Simulation summary

LiMnCrCl6 in #146
functional: r²SCAN
unit cell volume (hexagonal axes, Z = 3): 570.5 Å³

CdAs2O6 in P63/mcm
functional: r2SCAN+rVV10
cell volume V: 396.4 Å³
number of formula units Z: 4

SrLa2Au in P4mm
functional: PBEsol+D3(BJ)
volume of the unit cell (4 atoms): 119.2 Å³
volume per atom: 29.80 Å³

TiTa2NbO8 in #12
functional: AM05
unit cell volume: 273.6 Å³
number of formula units Z: 2
volume per atom: 11.40 Å³

niobium phosphide in #109
functional: GGA-PBE
cell volume: 128.0 Å³
number of atoms in the cell: 8

NaBa3N in Pm-3m
functional: r²SCAN
cell volume (5 atoms): 191.4 Å³

Al2NP in #115
functional: GGA-PBE
cell volume (8 atoms): 119.6 Å³

ScAl2N3 in P-3m1
functional: PET-MAD-S 1.6+D3(BJ) (machine-learned potential)
volume of the unit cell (Z = 2): 131.2 Å³

BaCaMgZn in #216
functional: r²SCAN
volume of the conventional unit cell: 522.7 Å³
number of formula units Z: 4
volume per atom: 32.67 Å³

Hf3SiO8 in #12
functional: MACE-MPA-0 (machine-learned potential)
unit-cell volume: 273.5 Å³
number of atoms in the cell: 24

FeNiSi in #62
functional: GGA-PBEsol
cell volume V (Z = 4): 129.6 Å³

Pd5InAs in #123
functional: r²SCAN
conventional cell volume: 113.1 Å³
number of atoms in the cell: 7

SiSTe in #14
functional: LDA
cell volume (12 atoms): 321.4 Å³
volume per atom: 26.78 Å³

Zr2Mn3Sn in R-3m
functional: GGA-PBE
cell volume V (hexagonal axes): 302.8 Å³
number of atoms in the cell: 18

cadmium selenide in #194
functional: r²SCAN
cell volume: 93.40 Å³
number of formula units Z: 2
volume per atom: 23.35 Å³

C6H8O4 in #2
functional: HSE06+D3
cell volume: 163.5 Å³
number of formula units Z: 1

Hg3ZnTe4 in #121
functional: r2SCAN+rVV10
cell volume: 526.4 Å³
number of formula units Z: 2

Ba3Mg2Sb2Te2 in #166
functional: HSE
unit cell volume (hexagonal axes): 1008 Å³
number of atoms in the cell: 27

PbSbO2Br in P21/m
functional: AM05
unit-cell volume (Z = 2): 224.3 Å³

Sn2PtSe6 in #162
functional: r2SCAN+rVV10
unit cell volume: 226.7 Å³
number of atoms in the cell: 9

CaRuN3 in #63
functional: GGA-PBEsol
conventional cell volume (20 atoms): 267.1 Å³

HfFeGa2 in #63
functional: SevenNet-0 (machine-learned potential)
unit cell volume (Z = 4): 245.5 Å³

MnP-type FeAs in Pnma
functional: r²SCAN
unit cell volume (Z = 4): 112.1 Å³
volume per atom: 14.01 Å³

thionyl dichloride in #62
functional: r2SCAN+D4
unit cell volume (Z = 4): 377.8 Å³

SrTa2F12 in #10
functional: r2SCAN+rVV10
volume of the conventional unit cell (Z = 1): 248.6 Å³
volume per atom: 16.57 Å³

CsYS2O8 in P-3m1
functional: HSE
unit-cell volume: 224.2 Å³
number of atoms in the cell: 12

CdMnSeTe in #8
functional: GGA-PBEsol
conventional cell volume (Z = 2): 228.8 Å³

NaH3O2 in #61
functional: rVV10
remark: doubtful: it relaxed to a cell whose proportions differ from the given one's by over 8%
unit-cell volume: 434.2 Å³
number of formula units Z: 8

Mn2CoNiAl2Si2 in #115
functional: PET-OMat-S (machine-learned potential)
volume of the unit cell (8 atoms): 89.89 Å³

gray tin (tin)
functional: r²SCAN
unit cell volume: 282.9 Å³
number of atoms in the cell: 8

InNb2O6 in #12
functional: r²SCAN
conventional cell volume: 243.5 Å³
number of atoms in the cell: 18

Ag2PtI3Br in Amm2
functional: GGA-PBEsol
unit-cell volume: 408.4 Å³
number of formula units Z: 2